First-principles data

compound; space group; method; width of the photon-energy range with hyperbolic dispersion [eV]; average interband dielectric loss factor ε″ over the 800–2500 nm band
La2 Ni3 Ru1; #166; r2SCAN; 0.00; 47
Bi1 Ca5; #65; r2SCAN; 0.00; 21
P1 Y2; #166; r2SCAN+rVV10; 0.26; 18
La1 Pd2 Zr1; #123; r2SCAN; 0.00; 28
In3 Ir1 Mg4; #123; r2SCAN; 0.00; 45
Ir1 Rh3 Zn2; #123; r2SCAN; 0.00; 67
In5 Mg5 Pd2; #12; r2SCAN; 0.00; 53
Co1 Pd1 Sb1; #129; r2SCAN; 0.00; 36
Al2 Au5 Zn5; #166; r2SCAN; 0.00; 47
Nb1 Sc2; #12; r2SCAN; 0.00; 39
Al1 Ba1 Ni2; #59; r2SCAN; 0.00; 26
CaY3Au2; Pmc21; r2SCAN; 0.00; 27